Crystal & Symmetry & Method & Result \\
\hline
AgPb2Br5 & C2/c & r2SCAN+rVV10 & cell volume (Z = 4) 924.5 Å³ \\
Ta3Sb4 & C2/m & r2SCAN+rVV10 & unit cell volume (126 atoms) 2749 Å³ \\
Ni2MnV3(PO4)6 & P1 & r2SCAN+U & conventional cell volume (36 atoms) 424.8 Å³ \\
CaSiBr6 & R-3 & PET-MAD-S 1.6 (machine-learned potential) & volume of the unit cell (hexagonal axes, Z = 3) 689.4 Å³; volume per atom 28.73 Å³ \\
TiNbZn & Cm & DFT-r2SCAN & volume of the unit cell (Z = 6) 296.3 Å³ \\
BaRu2Sb2 & I4/mmm & DFT-PBEsol & unit cell volume (Z = 2) 234.4 Å³; volume per atom 23.44 Å³ \\
Sc2NiRu & Fm-3m & DFT-r2SCAN & unit-cell volume (Z = 4) 254.9 Å³; volume per atom 15.93 Å³ \\
Mn3CoNi8 & P4/mmm & DFT (LDA) & conventional cell volume (12 atoms) 123.1 Å³ \\
Cu3AlSe4 & I-42m & DFT-r2SCAN & unit cell volume 334.7 Å³; number of atoms in the cell 16; volume per atom 20.92 Å³ \\
KCoNp2S4 & Cmcm & DFT-r2SCAN & cell volume V 771.8 Å³; number of formula units Z 4 \\
SnZnTe2 & P3m1 & rev-vdW-DF2 & unit-cell volume 268.8 Å³; number of atoms in the cell 8 \\
ZrCu2Zn & Fm-3m & DFT-r2SCAN & unit cell volume (16 atoms) 233.8 Å³; volume per atom 14.61 Å³ \\